AlCaLi₂LuMgN₄ (P2₁/c, No. 14) was studied in DFT-r2SCAN, where its magnetic moment per formula unit equals 0.00 μB. Within r2SCAN+rVV10, Br₂F₄Rb₂Te (I4/mmm, No. 139) is found to have a total spin moment per formula unit of 0.00 μB. Within r2SCANh, CuGaSSe (I2₁2₁2₁, No. 24) is found to have a net magnetic moment per f.u. of 0.00 μB. WMn2InB4 (Pmmm) was studied in BLYP (remark: another spin order may be lower), where its net magnetic moment per f.u. equals 2.55 μB.